Computed values

Ag2BiNi2(AsO4)3 (I41/acd), (110) surface
functional: r2SCAN+U
γ_surf: 1.47 J m-2

trigonal LaMg6Ge2 (P-3m1), (01-12) slab
functional: r2SCAN
γ_surf: 0.62 J m-2

tetragonal CuZn2InSe4 (I-42m), (110) slab
functional: r2SCAN
γ_surf: 0.42 J m-2

orthorhombic Pb2CdS3 (Immm), (100) slab, 8.0 Å film
functional: TPSS
remark: doubtful: it includes the strain energy of another functional's geometry
γ_surf: 0.39 J m-2

spinel magnesium chromite, (310) slab
functional: r2SCAN
remark: may be polar
γ_surf: 2.04 J m-2

orthorhombic NbCoSi (Pnma), (101) slab, no spin
functional: r2SCAN
γ_surf: 2.84 J m-2

cubic NaCuTe (F-43m), (310) slab
functional: r2SCAN+rVV10
γ_surf: 0.40 J m-2

triclinic MgAg7Zn4 (P-1), (120) slab
functional: r2SCAN
γ_surf: 0.92 J m-2

Nb5GaSn2 (C2/c), (010) surface, 10.6 Å film
functional: r2SCAN
γ_surf: 2.01 J m-2

Cr4GeS8 (F-43m), (100) surface, ending in 2 S over 2 S and 2 Cr
functional: r2SCAN
γ_surf: 0.36 J m-2

hexagonal Zr5NiSb3 (P63/mcm), (11-20) slab, outermost layer Zr, subsurface 2 Sb
functional: r2SCAN
γ_surf: 1.40 J m-2

tetragonal calcium silicon nitride (I-42d), (110) slab, 7.4 Å film
functional: PBEsol
γ_surf: 1.58 J m-2

tetragonal Zr4O5N2 (I4cm), (111) slab
functional: r2SCAN
γ_surf: 1.21 J m-2

tetragonal AgSn (I4/m), (110) slab, 15.0 Å film
functional: HSE12s
remark: doubtful: it includes the strain energy of another functional's geometry
γ_surf: 0.42 J m-2

orthorhombic Y3Zn9Al2 (Immm), (011) slab, outermost layer a half layer of Zn, subsurface Zn and YZnAl
functional: r2SCAN
γ_surf: 1.26 J m-2

tetragonal PbVO3, (100) slab
functional: r2SCAN
γ_surf: 0.78 J m-2